First-principles data

| compound | theory | remark | result |
|---|---|---|---|
| P63/mmc WS2(0001) on Pmn21 Cu2CdSiSe4(110) | r2SCAN+rVV10 | - | interface separation energy 0.238 J/m^2; shortest interatomic distance across the interface 3.20 angstrom; interface dipole Δ -0.0461 eV |
| Nb₂AlC (101̄0)/BaTiF₆ (112̄0) interface | r2SCAN+rVV10 | this method failed a lab check: work of separation | interface separation energy 0.455 J/m^2 |
| PtGeSe (010)/monoclinic Ga₂O₃ (100) interface | r2SCAN+rVV10 | - | interface separation energy 0.42 J/m^2; shortest interatomic distance across the interface 2.86 angstrom; interface dipole Δ -0.41 eV |
| P-4m2 CdZnTe2(100) [zincblende (110)] on I-42d CuGaSe2(110) | r2SCAN+rVV10 | - | interface separation energy 0.315 J/m^2; shortest interatomic distance across the interface 2.68 angstrom; interface dipole Δ -0.367 eV |
| cubic HfO₂ (111)/MgI₂ (0001) interface | r2SCAN+rVV10 | - | interface separation energy 0.253 J/m^2; shortest interatomic distance across the interface 3.31 angstrom; interface dipole Δ 0.0721 eV |
| Ru (0001)/MgPd (111) interface, fit 2 | r2SCAN+rVV10 | - | interface separation energy 3.26 J/m^2; shortest interatomic distance across the interface 2.67 angstrom; contact potential difference Φ(Ru) − Φ(MgPd) 0.863 eV |
| Hf₃AlN (001)/FeB (110) interface | r2SCAN+rVV10 | - | interface separation energy 3.89 J/m^2; shortest interatomic distance across the interface 2.15 angstrom; contact potential difference Φ(Hf₃AlN) − Φ(FeB) -0.866 eV |
| Pd₄S (100)/SnO (001) interface | r2SCAN+rVV10 | this method failed a lab check: work of separation | interface separation energy 2.07 J/m^2 |
| BeSe (110)/Sb₂Te₃ (0001) interface | r2SCAN+rVV10 | - | interface separation energy 0.235 J/m^2; shortest interatomic distance across the interface 3.68 angstrom; interface dipole Δ 0.0544 eV |
| P-421m BaS3(100) on P63mc InN(0001)A | r2SCAN+rVV10 | - | interface separation energy 1.36 J/m^2; shortest interatomic distance across the interface 1.61 angstrom |
| Pm-3n W(100) on Pm-3n Nb3Ge(100) | r2SCAN+rVV10 | - | interface separation energy 6.55 J/m^2; shortest interatomic distance across the interface 2.50 angstrom; contact potential difference Φ(W) − Φ(Nb₃Ge) 1.32 eV |
| CdTe (111)B/Bi₂Te₃ (0001) interface | r2SCAN+rVV10 | - | interface separation energy 0.404 J/m^2; shortest interatomic distance across the interface 3.16 angstrom |
| LaYO₃ (001)/BaPdS₂ (110) interface | r2SCAN+rVV10 | - | interface separation energy 0.992 J/m^2; shortest interatomic distance across the interface 2.47 angstrom; interface dipole Δ 0.488 eV |
| Pnma SrZnO2(101) on P63mc CdS(10-10) | r2SCAN+rVV10 | - | interface separation energy 0.82 J/m^2; shortest interatomic distance across the interface 2.20 angstrom; interface dipole Δ -2.05 eV |
| body-centered cubic W (111)/cubic ZnS (111)A interface, fit 2 | r2SCAN+rVV10 | this method failed a lab check: work of separation | interface separation energy 2.33 J/m^2 |
| Cmcm La3TaO7(001) on Fd-3m La2Zr2O7(110) | r2SCAN+rVV10 | - | interface separation energy 1.73 J/m^2; shortest interatomic distance across the interface 1.94 angstrom |
| NiSi (111)/HfS₂ (0001) interface | r2SCAN+rVV10 | this method failed a lab check: work of separation | interface separation energy 1.07 J/m^2 |
| cubic La (111)/Ru (0001) interface | r2SCAN+rVV10 | - | interface separation energy 3.55 J/m^2; shortest interatomic distance across the interface 2.61 angstrom; contact potential difference Φ(La) − Φ(Ru) -1.75 eV |
| CoSi (100)/TaNi₂ (001) interface | r2SCAN+rVV10 | - | interface separation energy 4.49 J/m^2; shortest interatomic distance across the interface 2.29 angstrom; contact potential difference Φ(CoSi) − Φ(TaNi₂) -0.58 eV |
| YOF (0001) (rhombohedral oxyfluoride type)/Al (111) interface | r2SCAN+rVV10 | this method failed a lab check: a work of adhesion's change between two substrates | work of interfacial separation per unit area 0.30 J/m^2; adhesion energy Wad (capped at twice the metal's surface energy) 0.30 J/m^2; contact angle (CA) 135 degrees |
| SrS (100)/CsO (013) interface | r2SCAN+rVV10 | - | interface separation energy 0.118 J/m^2; shortest interatomic distance across the interface 3.77 angstrom; interface dipole Δ 0.683 eV |
| Fm-3m SrF2(111) on P63/mmc InSe(0001) | r2SCAN+rVV10 | - | interface separation energy 0.302 J/m^2; shortest interatomic distance across the interface 3.46 angstrom; interface dipole Δ 0.00682 eV |
| Ba₂OTe (001)/PrSF (001) interface | r2SCAN+rVV10 | - | interface separation energy 0.323 J/m^2; shortest interatomic distance across the interface 3.29 angstrom; interface dipole Δ -0.526 eV |
| NiSi₂ (111)/Nd (0001) interface | r2SCAN+rVV10 | - | interface separation energy 3.60 J/m^2; shortest interatomic distance across the interface 2.93 angstrom; contact potential difference Φ(NiSi₂) − Φ(Nd) 1.12 eV |
| YSe (100)/Ti₅Al₂C₃ (0001) interface | r2SCAN+rVV10 | - | interface separation energy 2.12 J/m^2; shortest interatomic distance across the interface 2.63 angstrom; contact potential difference Φ(YSe) − Φ(Ti₅Al₂C₃) -2.08 eV |
| Sb₂Te (0001)/Ru₇B₃ (0001) interface | r2SCAN+rVV10 | - | interface separation energy 3.00 J/m^2; shortest interatomic distance across the interface 2.64 angstrom; contact potential difference Φ(Sb₂Te) − Φ(Ru₇B₃) -0.38 eV |
| BaNb₄O₆ (100)/NiSi₂ (110) interface | r2SCAN+rVV10 | - | interface separation energy 2.31 J/m^2; shortest interatomic distance across the interface 2.62 angstrom; contact potential difference Φ(BaNb₄O₆) − Φ(NiSi₂) -1.38 eV |
| Ga₂AsP (001) [zincblende (100)]/Cu₂ZnSnS₄ (001) interface, fit 2 | r2SCAN+rVV10 | - | interface separation energy 2.25 J/m^2; shortest interatomic distance across the interface 2.22 angstrom; interface dipole Δ 0.153 eV |
| cubic TaN (100)/Ba₂ZrO₄ (001) interface, fit 2 | r2SCAN+rVV10 | this method failed a lab check: work of separation | interface separation energy 0.861 J/m^2 |
| CaSe (100)/KTbS₂ (101̄4) interface | r2SCAN+rVV10 | - | interface separation energy 1.05 J/m^2; shortest interatomic distance across the interface 2.82 angstrom; interface dipole Δ 0.288 eV |
| Cmce P(010) on P-1 Ca2V2O7(001) | r2SCAN+rVV10 | - | interface separation energy 0.375 J/m^2; shortest interatomic distance across the interface 2.62 angstrom; interface dipole Δ 0.163 eV |
| P21/c As2S3(010) on R-3m GeSb2Te4(0001) | r2SCAN+rVV10 | - | interface separation energy 0.277 J/m^2; shortest interatomic distance across the interface 3.40 angstrom; interface dipole Δ 0.129 eV |